Computed values

LaB6 (lanthanum hexaboride) (Pm-3m) by SCAN => unit cell volume (7 atoms) 71.09 Å³
Cd4Zn2Te3S3 (C2) by GGA-PBEsol => conventional cell volume (24 atoms) 649.2 Å³